Calculated properties

compound & symmetry & system & theory & lowest optical-branch frequency at the BZ center (negative for an imaginary mode) [cm^-1] \\
\hline
monoclinic ordered In0.5Ga0.5BiS & Cm & +1.12% shear strain between [001] and [010] & r2SCAN+D3(BJ) & 44.69 \\